{"compound": "Ti₂O₂(SO₄)(OH)₂·2H₂O", "space_group": "C2/c", "method": "r2SCAN+rVV10", "self-trapping energy of the electron polaron [eV]": 1.28, "electron polaron level below the CBM [eV]": 2.76, "depth of the self-trapped electron level on Ti [eV]": 2.76}
{"compound": "tetragonal perovskite TiSnO₃", "method": "r2SCAN", "self-trapping energy of the electron polaron [eV]": 0.12, "electron polaron level below the CBM [eV]": 0.75}
{"compound": "WSiO₅", "space_group": "P4/n", "method": "r2SCAN", "self-trapping energy of the electron polaron [eV]": 0.61, "electron polaron level below the CBM [eV]": 1.45}